Calculated properties

At the DFT-PBEsol level, Ni$_{3}$Se$_{4}$Tl$_{2}$ (Fmmm) shows a conventional cell volume of 753.8 Å³ and a number of atoms in the cell of 36. At the DFT-PBEsol level, delafossite CuInO2 (R-3m) shows a unit cell volume (hexagonal axes) of 163.6 Å³ and a number of formula units Z of 3. According to DFT-r2SCAN, AmCm$_{4}$O$_{10}$ (R$\bar{3}$m) has a unit cell volume (hexagonal axes, 45 atoms) of 595.4 Å³ and a volume per atom of 13.23 Å³. At the DFT-r2SCAN level, AsIrV (Pnma) shows a unit cell volume of 179.3 Å³, a number of atoms in the cell of 12 and a volume per atom of 14.94 Å³. According to PET-OMat-S (machine-learned potential), GaRuY (P$\bar{6}$2m) has a volume of the conventional unit cell of 169.1 Å³ and a number of atoms in the cell of 9. According to DFT-PBEsol, N$_{2}$OTi$_{2}$ (Cmc2$_{1}$) has a cell volume (20 atoms) of 324.8 Å³ and a volume per atom of 16.24 Å³. At the PET-MAD-S 1.6 (machine-learned potential) level, ordered Sn$_{0.25}$Ge$_{0.75}$Te (Pmmm) shows a unit cell volume of 225.0 Å³ and a number of atoms in the cell of 8. According to DFT-r2SCAN, Al6P2AsSb3 (P3m1) has a unit cell volume of 302.4 Å³, a number of formula units Z of 1 and a volume per atom of 25.20 Å³. At the MACE-MPA-0 (machine-learned potential) level, CoFeNi$_{2}$ (Pm) (remark: doubtful: it relaxed to a cell whose proportions differ from the given one's by over 8%) shows a unit cell volume (12 atoms) of 134.6 Å³ and a volume per atom of 11.22 Å³. According to SCAN+rVV10, I$_{6}$In$_{2}$Sn (R3) has a cell volume V (hexagonal axes, Z = 3) of 1161 Å³. According to PW91, CGeSiZr (R3m) has a cell volume V (hexagonal axes) of 225.8 Å³ and a number of atoms in the cell of 12. At the rev-vdW-DF2 level, ordered Ga$_{0.5}$Al$_{0.5}$P (P6$_{3}$mc) shows a unit cell volume (8 atoms) of 159.0 Å³. According to DFT-PBEsol, CuLa$_{2}$O$_{6}$Ti (Fm$\bar{3}$m) has a unit-cell volume of 471.0 Å³ and a number of formula units Z of 4. At the r2SCAN+rVV10 level, copper metasilicate (CuSiO$_{3}$) (Pmma) (remark: not the ground state) shows a cell volume V of 112.0 Å³ and a number of atoms in the cell of 10. At the MACE-MPA-0 (machine-learned potential) level, cubic perovskite barium titanate shows a unit cell volume of 65.52 Å³ and a number of atoms in the cell of 5. At the r2SCAN+rVV10 level, stannous chloride (SnCl$_{2}$) (Cm) shows a unit cell volume of 943.9 Å³, a number of formula units Z of 12 and a volume per atom of 26.22 Å³.